First-principles data

compound  symmetry  method  result
K4PbP2  R-3m, rhombohedral  SevenNet-l3i5 (machine-learned potential)  volume of the conventional unit cell (hexagonal axes, Z = 3) 829.6 Å³
HfTiN2  P4/mmm, tetragonal  DFT-PBEsol  volume of the conventional unit cell (4 atoms) 42.13 Å³
K2YUS4  P2/m  r2SCAN+rVV10  volume of the conventional unit cell 209.0 Å³; number of atoms in the cell 8
TiNb4  R-3m, rhombohedral  r2SCAN+SOC  volume of the conventional unit cell (hexagonal axes, Z = 3) 267.4 Å³; volume per atom 17.83 Å³
HfZrSnTe6  P3m1, trigonal  rev-vdW-DF2  volume of the conventional unit cell (9 atoms) 277.7 Å³; volume per atom 30.86 Å³
Cs3SbH2  P-1, triclinic  DFT-r2SCAN  volume of the conventional unit cell (Z = 2) 460.9 Å³
Ag2CuAu3  P3m1, trigonal  DFT-r2SCAN  volume of the conventional unit cell (Z = 1) 99.87 Å³
GaB4N3P2  R3m, rhombohedral  PET-MAD-S 1.6 (machine-learned potential)  volume of the conventional unit cell (hexagonal axes) 281.7 Å³; number of formula units Z 3
Y2LuAlS6  R3, rhombohedral  r2SCAN+SOC  volume of the conventional unit cell (hexagonal axes) 677.1 Å³; number of atoms in the cell 30
K2GaBC2  C2/m, monoclinic  HSEsol  volume of the conventional unit cell (24 atoms) 343.4 Å³
Zr3Sc3Ru2Au4  I4/mmm, tetragonal  MACE-MPA-0 (machine-learned potential)  volume of the conventional unit cell 457.5 Å³; number of formula units Z 2
Ti6VBi  Amm2, orthorhombic  DFT-r2SCAN  volume of the conventional unit cell (Z = 2) 288.0 Å³; volume per atom 18.00 Å³
AlBO3  C2/m  DFT-r2SCAN  volume of the conventional unit cell 154.0 Å³; number of atoms in the cell 20
Li2LaPuO2Se2  P4mm  DFT-r2SCAN  volume of the conventional unit cell (8 atoms) 147.9 Å³
LaLuCu2O2Te2  P4mm, tetragonal  DFT-r2SCAN  volume of the conventional unit cell 153.9 Å³; number of atoms in the cell 8
Ti8Ir  I4/mmm, tetragonal  DFT-PBEsol  volume of the conventional unit cell (18 atoms) 285.5 Å³
VGa12Al6  R-3, rhombohedral  DFT-r2SCAN  volume of the conventional unit cell (hexagonal axes, 57 atoms) 998.1 Å³
defect zinc blende Si3P4  -  DFT-PBEsol  volume of the conventional unit cell (Z = 1) 127.2 Å³
LaMgZn2  Fm-3m, cubic  DFT-r2SCAN  volume of the conventional unit cell (16 atoms) 352.3 Å³; volume per atom 22.02 Å³
PbAg2Se2  P-3m1, trigonal  revTPSS  volume of the conventional unit cell 120.9 Å³; number of atoms in the cell 5
Cd2Al6Te11  P21  r2SCAN+rVV10  volume of the conventional unit cell (Z = 2) 1225 Å³
CaGeO3 perovskite  Pnma, orthorhombic  r2SCANh  volume of the conventional unit cell 205.0 Å³; number of atoms in the cell 20
CsPaGeO5  C2/c, monoclinic  DFT-r2SCAN  volume of the conventional unit cell 564.5 Å³; number of formula units Z 4
TaInSe2  P-6m2, hexagonal  SevenNet-0 (machine-learned potential)  volume of the conventional unit cell (Z = 1) 96.99 Å³
PmDyHg2  Fm-3m  DFT-r2SCAN  volume of the conventional unit cell (16 atoms) 419.2 Å³
InGa2Sc3N6  Amm2, orthorhombic  DFT-PBEsol  volume of the conventional unit cell (Z = 2) 304.8 Å³
Ni2GeSi  Pmc21  DFT-PBEsol  volume of the conventional unit cell 99.84 Å³; number of formula units Z 2
LuYTl2Te3S  Pm, monoclinic  DFT-PBEsol  volume of the conventional unit cell (Z = 1) 245.3 Å³
TlAuBr2Cl2  C2/c, monoclinic  r2SCAN+rVV10  volume of the conventional unit cell (24 atoms) 686.6 Å³
W3MoSSe7  P3m1, trigonal  GFN1-xTB (tight binding)  volume of the conventional unit cell 224.7 Å³; number of atoms in the cell 12; volume per atom 18.73 Å³
Ca2IrBiO6  R-3  DFT-PBEsol  volume of the conventional unit cell (hexagonal axes, 30 atoms) 400.3 Å³; volume per atom 13.34 Å³
HfNiSiGe  Pm  PET-OMat-S (machine-learned potential)  volume of the conventional unit cell 121.8 Å³; number of atoms in the cell 8